formula & symmetry & theory & result \\
\hline
F4 Mg1 V1 & Cmmm & r2SCAN+U & rms displacement along one axis at 0 K (Mg) 0.050 Å; rms displacement along one axis at 0 K (V) 0.041 Å; rms displacement along one axis at 0 K (F) 0.061 Å \\
Mg(VO)2(PO4)2 & C2/m & r2SCAN+U & rms displacement along one axis at 0 K (Mg) 0.052 Å; rms displacement along one axis at 0 K (V) 0.038 Å; rms displacement along one axis at 0 K (P) 0.038 Å; rms displacement along one axis at 0 K (O) 0.057 Å \\